Within r2SCAN, Y3Mg3PtGe2 (#189) is found to have an elastic constant C11 of 139 GPa, an elastic constant C12 of 36.7 GPa, an elastic constant C13 of 57.3 GPa, an elastic constant C33 of 136 GPa and an elastic constant C44 of 73.9 GPa.
Within r2SCAN, Ca3Pd6Al2 (Im-3m) is found to have an elastic constant C11 of 125 GPa, an elastic constant C12 of 67.3 GPa and an elastic constant C44 of 50.4 GPa.
Na7Al2Sb5 (P21/m) was studied in r2SCAN+rVV10, where its elastic constant C46 equals -3.1 GPa.
ScFeCo (#74) was studied in r2SCAN, where its elastic constant C44 equals 82.5 GPa, its elastic constant C55 equals 82.8 GPa and its elastic constant C66 equals 58.1 GPa.
ZnSnSi2O6 (#15) was studied in r2SCAN, where its elastic constant C44 equals 44.2 GPa, its elastic constant C55 equals 61.7 GPa, its elastic constant C66 equals 46.3 GPa, its elastic constant C15 equals 26.3 GPa, its elastic constant C25 equals 6.8 GPa and its elastic constant C35 equals 24.7 GPa.
ordered Cd0.25Zn0.75Se (#38) was studied in r2SCAN+rVV10 and r2SCAN, where its elastic constant C11 equals 101 GPa, its elastic constant C12 equals 33.9 GPa, its elastic constant C13 equals 52.7 GPa, its elastic constant C22 equals 104 GPa, its elastic constant C23 equals 54.7 GPa and its elastic constant C33 equals 83.6 GPa.
Within r2SCAN, La2Co2AlC (Immm) is found to have an elastic constant C44 of 10.7 GPa, an elastic constant C55 of 24.4 GPa and an elastic constant C66 of 39.4 GPa.
Within r2SCAN, FeUSe3 (Cmcm) is found to have an elastic constant C44 of 34.5 GPa, an elastic constant C55 of 45.3 GPa and an elastic constant C66 of 42.6 GPa.
Within r2SCAN, PdPtZn4 (C2/m) is found to have an elastic constant C44 of 64.6 GPa, an elastic constant C55 of 46.9 GPa, an elastic constant C66 of 68.5 GPa, an elastic constant C15 of 18.1 GPa, an elastic constant C25 of 9.2 GPa and an elastic constant C35 of -25.4 GPa.
HoTe2O5Cl (#2) was studied in r2SCAN+rVV10, where its elastic constant C24 equals 1.1 GPa, its elastic constant C25 equals 0.6 GPa, its elastic constant C26 equals 19.3 GPa, its elastic constant C34 equals 1.6 GPa, its elastic constant C35 equals 3.1 GPa and its elastic constant C36 equals 1.6 GPa.
Within r2SCAN, Tl6Si2O7 (P-3) is found to have an elastic constant C15 of -0.6 GPa.
Ti4ZnGa5 (P4/m) was studied in r2SCAN, where its elastic constant C16 equals -0.5 GPa.
ordered Cd0.5Zn0.5S (#33) was studied in r2SCAN, where its elastic constant C44 equals 21.6 GPa, its elastic constant C55 equals 20.4 GPa and its elastic constant C66 equals 24.1 GPa.
Within r2SCAN, Sr2PdIn2Sn4 (I4/mmm) is found to have an elastic constant C11 of 62.9 GPa, an elastic constant C12 of 51.1 GPa, an elastic constant C13 of 38.3 GPa, an elastic constant C33 of 82.7 GPa, an elastic constant C44 of 13.3 GPa and an elastic constant C66 of 12.8 GPa.
Y2VNi9 (#123) was studied in r2SCAN, where its elastic constant C11 equals 236 GPa, its elastic constant C12 equals 110 GPa, its elastic constant C13 equals 118 GPa, its elastic constant C33 equals 231 GPa, its elastic constant C44 equals 80.8 GPa and its elastic constant C66 equals 88.0 GPa.
Within r2SCAN+rVV10, C13H9AgN4O3 (#9) is found to have an elastic constant C11 of 41.6 GPa, an elastic constant C12 of 10.8 GPa, an elastic constant C13 of 20.4 GPa, an elastic constant C22 of 35.9 GPa, an elastic constant C23 of 6.7 GPa and an elastic constant C33 of 23.4 GPa.
Y4C2P (#63) was studied in r2SCAN, where its elastic constant C44 equals 55.0 GPa, its elastic constant C55 equals 68.3 GPa and its elastic constant C66 equals 82.1 GPa.
Within r2SCAN, Sc5VN6 (#12) is found to have an elastic constant C46 of -19.4 GPa.
Within r2SCAN, Mg3Rh3Sb (#166) is found to have an elastic constant C11 of 221 GPa, an elastic constant C12 of 92.8 GPa, an elastic constant C13 of 72.7 GPa, an elastic constant C33 of 172 GPa, an elastic constant C44 of 48.5 GPa and an elastic constant C14 of 10.4 GPa.
La4GeAs2S (#10) was studied in r2SCAN+rVV10, where its elastic constant C44 equals 55.2 GPa, its elastic constant C55 equals 56.1 GPa, its elastic constant C66 equals 43.2 GPa, its elastic constant C15 equals -20.7 GPa, its elastic constant C25 equals 19.1 GPa and its elastic constant C35 equals -2.1 GPa.
SrMgAu5 (#119) was studied in r2SCAN, where its elastic constant C11 equals 126 GPa, its elastic constant C12 equals 90.1 GPa, its elastic constant C13 equals 62.8 GPa, its elastic constant C33 equals 165 GPa, its elastic constant C44 equals 20.0 GPa and its elastic constant C66 equals 21.1 GPa.
Na2BeB2O5 (#15) was studied in r2SCAN, where its elastic constant C46 equals -20.5 GPa.
AgPtF6 (#2) was studied in r2SCAN, where its elastic constant C44 equals 21.3 GPa, its elastic constant C55 equals 17.6 GPa, its elastic constant C66 equals 13.0 GPa, its elastic constant C14 equals 8.5 GPa, its elastic constant C15 equals -6.0 GPa and its elastic constant C16 equals 1.2 GPa.
Within r2SCAN, ScRuB4 (Cmmm) is found to have an elastic constant C44 of 178 GPa, an elastic constant C55 of 161 GPa and an elastic constant C66 of 187 GPa.